First-principles data

AtCoO₆Ra (space group P312, trigonal) / PET-MAD-S 1.6 (machine-learned potential) / conventional cell volume 139.0 Å³ / number of formula units Z 1 / volume per atom 15.44 Å³
O₄PbRu (space group Cmmm, orthorhombic) / DFT (PBE) / volume of the conventional unit cell 155.6 Å³ / number of formula units Z 2